Calculated properties

rhombohedral Ta5C3P2 (R-3m, #166) was studied in vdW-DF-cx, where its near-Fermi-level density of states (DOS, window half-width ≈ 0.2 eV) equals 0.276 states/eV per atom.
Within HSE06 hybrid DFT, rhombohedral Ag5NiSn2 (R3m, #160) (lattice fixed to that of Cu5NiSn2) is found to have a near-Fermi-level density of states (DOS, window half-width ≈ 0.2 eV) of 0.203 states/eV per atom.
A two-dimensional structure of monoclinic Zr2TaSnSe8 (Pm, #6) (number of layers: 1) was studied in rev-vdW-DF2, where its near-Fermi-level density of states (DOS, window half-width ≈ 0.2 eV) equals 0.264 states/eV per atom.
Within WC, hexagonal TiAuAl (P63/mmc, #194) is found to have a near-Fermi-level density of states (DOS, window half-width ≈ 0.2 eV) of 0.940 states/eV per atom.
Within AM05, orthorhombic LaFeAl4(0 0 1) surface (Pmma, #51) (6.9 Å slab) is found to have a near-Fermi-level density of states (DOS, window half-width ≈ 0.2 eV) of 0.836 states/eV per atom, a spin polarization near EF of -12.14 % and a largest on-site spin moment of 1.187 μB.
Within HSE06 hybrid DFT, orthorhombic GaAlNSb (Pmn21, #31) is found to have a near-Fermi-level density of states (DOS, window half-width ≈ 0.2 eV) of 0.245 states/eV per atom.
tetragonal Pd7Al (I4/mmm, #139) was studied in LAK, where its near-Fermi-level density of states (DOS, window half-width ≈ 0.2 eV) equals 1.004 states/eV per atom.
Within SCAN+rVV10, trigonal Zr3Se4Te2 (P-3m1, #164) is found to have a near-Fermi-level density of states (DOS, window half-width ≈ 0.2 eV) of 0.162 states/eV per atom.
Within DFT-LDA, Mg6In2N (P4/mmm) (remark: doubtful: the average over energy may be far from the value at the Fermi level itself, and can even change the other way) is found to have a near-Fermi-level density of states (DOS, window half-width ≈ 0.2 eV) of 0.312 states/eV per atom.
NiCu2 (I4/mmm) (on the lattice of NiAu2) was studied in HSE06 hybrid DFT, where its near-Fermi-level density of states (DOS, window half-width ≈ 0.2 eV) equals 0.383 states/eV per atom and its average electron speed at the Fermi level equals 6.570 10⁵ m/s.
monoclinic AlNi2Cu5 (C2/m, #12) (under 15 GPa) was studied in r2SCAN meta-GGA, where its near-Fermi-level density of states (DOS, window half-width ≈ 0.2 eV) equals 0.356 states/eV per atom.
Within optB86b-vdW, trigonal Ti2SnS5Se (P3m1, #156) is found to have a near-Fermi-level density of states (DOS, window half-width ≈ 0.2 eV) of 0.145 states/eV per atom.
Within DFT (PBEsol), Ti3Sn (Pm-3m) (+1% uniaxial strain along [111]) is found to have a near-Fermi-level density of states (DOS, window half-width ≈ 0.2 eV) of 1.465 states/eV per atom, a total energy per atom referenced to zero strain of 1.205 meV atom⁻¹ and a σ (uniaxial, tension positive) of 2.170 GPa.
Within DFT-LDA, orthorhombic cobalt monoboride (Cmcm, #63) (shear strain of +1.12% between the [010] and [100] directions) is found to have a near-Fermi-level density of states (DOS, window half-width ≈ 0.2 eV) of 0.354 states/eV per atom and an average electron speed at the Fermi level of 3.210 10⁵ m/s.
Within HSEsol, tetragonal Mg2Os2P (P4/mbm, #127) is found to have a near-Fermi-level density of states (DOS, window half-width ≈ 0.2 eV) of 0.154 states/eV per atom.
Within HSE06 hybrid DFT, tetragonal ScRh2PtB (P4/mmm, #123) is found to have a near-Fermi-level density of states (DOS, window half-width ≈ 0.2 eV) of 0.032 states/eV per atom.
Within r2SCAN+D3(BJ), 3R-TaSe2 (R3m) is found to have a near-Fermi-level density of states (DOS, window half-width ≈ 0.2 eV) of 0.764 states/eV per atom and an average electron speed at the Fermi level of 2.741 10⁵ m/s.
Within r2SCAN meta-GGA, rhombohedral Pt3Cu4(11-20) surface (R3m, #160) (6.7 Å slab) is found to have a near-Fermi-level density of states (DOS, window half-width ≈ 0.2 eV) of 0.721 states/eV per atom.
Pt5Ag3 (R-3m) was studied in optB88-vdW, where its near-Fermi-level density of states (DOS, window half-width ≈ 0.2 eV) equals 0.731 states/eV per atom.
trigonal PtNiCu2Al6 (P3m1, #156) (+1% biaxial strain parallel to (0001)) was studied in TM, where its near-Fermi-level density of states (DOS, window half-width ≈ 0.2 eV) equals 0.198 states/eV per atom.
rhombohedral Ge3SiC6 (R3m, #160) was studied in GFN1-xTB (tight binding), where its near-Fermi-level density of states (DOS, window half-width ≈ 0.2 eV) equals 0.157 states/eV per atom.
Within BLYP, monoclinic CaNi3ZnAl (P2/m, #10) is found to have a near-Fermi-level density of states (DOS, window half-width ≈ 0.2 eV) of 0.558 states/eV per atom.
tetragonal AgCu5Zn4(1 1 0) surface (P4/mmm, #123) (6.2 Å slab) was studied in HSE06 hybrid DFT (remark: doubtful: the cells may differ in a second way, such as a distortion that only some of them made, so their differences needn't come from the stated change), where its near-Fermi-level density of states (DOS, window half-width ≈ 0.2 eV) equals 0.257 states/eV per atom.
W2Al (I4/mcm) was studied in DFT (PBEsol), where its near-Fermi-level density of states (DOS, window half-width ≈ 0.2 eV) equals 0.626 states/eV per atom, its Hill-averaged shear modulus GH equals 111.7 GPa, its Young's modulus (Voigt–Reuss–Hill average) equals 290.7 GPa, its C11 equals 362.8 GPa, its C12 equals 221.0 GPa and its C13 equals 154.9 GPa.
Within rVV10, monoclinic Hf2TaSe3Te3 (Cm, #8) is found to have a near-Fermi-level density of states (DOS, window half-width ≈ 0.2 eV) of 0.413 states/eV per atom.
NbMn4Al (F-43m) was studied in r2SCAN meta-GGA, where its near-Fermi-level density of states (DOS, window half-width ≈ 0.2 eV) equals 0.777 states/eV per atom, its spin polarization near EF equals -16.55 % and its largest on-site spin moment equals 3.544 μB.
tetragonal Co2Ag3Al3 (P4/mmm, #123) (under 5 GPa) was studied in r2SCAN+rVV10, where its near-Fermi-level density of states (DOS, window half-width ≈ 0.2 eV) equals 0.349 states/eV per atom, its spin polarization near EF equals -15.41 % and its largest on-site spin moment equals 1.141 μB.
tetragonal SrPtGa2Si (I4mm, #107) (under 10 GPa) was studied in DFT-LDA, where its near-Fermi-level density of states (DOS, window half-width ≈ 0.2 eV) equals 0.374 states/eV per atom.
Within AM05, CrB-type YSi (Cmcm) (+1.6% uniaxial strain along [100]) is found to have a near-Fermi-level density of states (DOS, window half-width ≈ 0.2 eV) of 0.532 states/eV per atom and an average electron speed at the Fermi level of 4.349 10⁵ m/s.
tetragonal Ti3Mo2Al (P4/mmm, #123) was studied in DFT-LDA, where its near-Fermi-level density of states (DOS, window half-width ≈ 0.2 eV) equals 1.006 states/eV per atom.
tetragonal Mg4RuAu3 (P4/mmm, #123) was studied in r2SCAN meta-GGA, where its near-Fermi-level density of states (DOS, window half-width ≈ 0.2 eV) equals 0.529 states/eV per atom.
A (0001) film of Rh2Pd3 (about 11 Å thick ({111} on the underlying cubic axes), with Ru for the outermost Rh) was studied in r2SCAN meta-GGA, where its near-Fermi-level density of states (DOS, window half-width ≈ 0.2 eV) equals 1.442 states/eV per atom.